DFT results

Q: What does DFT (r2SCAN) give for Ni12InSb3 in P4/mmm, no. 123?
A: The number of electrons in occupied 5s states per Sb atom is 1.6, the occupied Sb 5s band center relative to the Fermi level is -11.09 eV, the number of electrons in occupied 5p states per Sb atom is 3.5 and the occupied Sb 5p band center relative to the Fermi level is -5.53 eV.

Q: What does DFT (r2SCAN) give for ZrAu6In in C2/m, no. 12?
A: The number of electrons in occupied 4d states per Zr atom is 3.1, the occupied Zr 4d band center relative to the Fermi level is -3.20 eV, the number of electrons in occupied 5d states per Au atom is 9.7, the occupied Au 5d band center relative to the Fermi level is -4.97 eV, the number of electrons in occupied 5s states per In atom is 1.4 and the occupied In 5s band center relative to the Fermi level is -6.19 eV.

Q: What does DFT (r2SCAN) give for Ca2Yb(BO3)2 in C2/m, no. 12?
A: The number of electrons in occupied 5d states per Yb atom is 1.0, the occupied Yb 5d band center relative to the Fermi level is -7.52 eV, the occupied Yb 4f band center relative to the Fermi level is -0.14 eV, the number of electrons in occupied 2p states per B atom is 1.1 and the occupied B 2p band center relative to the Fermi level is -8.72 eV.

Q: What does DFT (r2SCAN) give for Sc9HfZr2 in P4/mmm, no. 123?
A: The number of electrons in occupied 3d states per Sc atom is 1.8, the occupied Sc 3d band center relative to the Fermi level is -0.91 eV, the number of electrons in occupied 5d states per Hf atom is 3.2, the occupied Hf 5d band center relative to the Fermi level is -0.97 eV, the number of electrons in occupied 4d states per Zr atom is 3.4 and the occupied Zr 4d band center relative to the Fermi level is -0.92 eV.

Task: estimate the DFT (r2SCAN) result for Zr2V3Fe in R-3m, no. 166.
Answer: number of electrons in occupied 4d states per Zr atom 3.2, occupied Zr 4d band center relative to the Fermi level -1.53 eV, number of electrons in occupied 3d states per V atom 3.9, occupied V 3d band center relative to the Fermi level -1.42 eV, number of electrons in occupied 3d states per Fe atom 6.8 and occupied Fe 3d band center relative to the Fermi level -2.28 eV

Task: estimate the DFT (r2SCAN) result for 12H-Na2Ba6Ru2V2O17.
Answer: number of electrons in occupied 2p states per O atom 5.0 and centroid of the occupied O 2p PDOS (E_VBM = 0) -2.84 eV

Task: estimate the DFT (r2SCAN) result for Cm2S3 in Pnma.
Answer: occupation number n_6d per Cm atom 1.9, occupation number n_5f per Cm atom 7.1, center of gravity of occupied Cm 5f states relative to the valence band edge Ev -2.58 eV, number of electrons in occupied 3p states per S atom 4.6 and centroid of the occupied S 3p PDOS (E_VBM = 0) -2.28 eV

Q: What does DFT (r2SCAN) give for Cu3S2 in Cm, no. 8?
A: The number of electrons in occupied 3d states per Cu atom is 9.7, the occupied Cu 3d band center relative to the Fermi level is -2.42 eV, the number of electrons in occupied 3p states per S atom is 4.9 and the occupied S 3p band center relative to the Fermi level is -4.16 eV.